First-principles data

Calculations on Sc$_{2}$CuGe$_{3}$ (scandium copper germanide) in P$\bar{6}$m2 with N12 yield a cell volume (Z = 1) of 98.84 Å³. Calculations on tetragonal BaYTe₂ in P4/mmm with MACE-MPA-0 (machine-learned potential) yield a cell volume (Z = 1) of 145.2 Å³. Calculations on SrCoNiF$_{7}$ (strontium cobalt nickel fluoride) in C2 with PBE+U yield a cell volume (40 atoms) of 510.0 Å³. Calculations on LaScPt$_{2}$O$_{8}$ (lanthanum scandium platinum oxide) in P$\bar{1}$ with r²SCAN yield a cell volume of 164.9 Å³ and a number of atoms in the cell of 12.